| Compound | Space group | Theory | Result |
|---|---|---|---|
| MnRh3In2 | Cmmm | r2SCAN meta-GGA | unit-cell volume (Z = 4) 375.8 Å³ |
| CsBaCaH3S | P4/nmm | r2SCAN meta-GGA | unit-cell volume (14 atoms) 331.8 Å³ |
| TiCuZnAl | F-43m | r2SCAN+SOC | unit-cell volume 224.6 Å³; number of atoms in the cell 16 |
| MnSc2S2Se2 | P1 | DFT-LDA | unit-cell volume (7 atoms) 170.3 Å³ |
| WOCl4 | I4 | r2SCAN+rVV10 | unit-cell volume (Z = 2) 277.2 Å³ |
| germanium ditelluride (GeTe2) | P21/c | r2SCAN+D3(BJ) | unit-cell volume 401.4 Å³; number of formula units Z 4; volume per atom 33.45 Å³ |
| HS | P41212 | SevenNet-l3i5+D3(BJ) (machine-learned potential) | unit-cell volume 243.5 Å³; number of atoms in the cell 16 |
| SrCaZnAs2 | Cmc21 | HISS | unit-cell volume (20 atoms) 503.1 Å³; volume per atom 25.15 Å³ |
| MgPb3S2Se2 | R-3m | PET-OMat-S (machine-learned potential) | unit-cell volume (hexagonal axes, 24 atoms) 624.2 Å³ |
| TiVW2 | Immm | r2SCAN meta-GGA | unit-cell volume (Z = 2) 123.0 Å³ |
| Fe5Co2Pd | R3m | MACE-MPA-0 (machine-learned potential) | unit-cell volume (hexagonal axes) 294.9 Å³; number of formula units Z 3 |
| wurtzite ZnS | P63mc | r2SCAN meta-GGA | unit-cell volume 78.48 Å³; number of formula units Z 2 |
| MnC3Se | P-3m1 | r2SCAN+rVV10 | unit-cell volume 157.4 Å³; number of atoms in the cell 10; volume per atom 15.74 Å³ |
| MgCd3Te4 | R3m | DFT (PBEsol) | unit-cell volume (hexagonal axes) 815.2 Å³; number of atoms in the cell 24 |
| TiPtAg | I4mm | DFT (PBEsol) | unit-cell volume (6 atoms) 94.74 Å³ |
| SrIn2Cl4 | C2/m | r2SCAN+rVV10 | unit-cell volume (14 atoms) 450.1 Å³ |